Simulation summary

PBEsol gives Co$_8$NiPd in Pmmm (1 + 1 superlattice) an average nearest-neighbor distance around Pd (CN = 12) of 2.574 Å.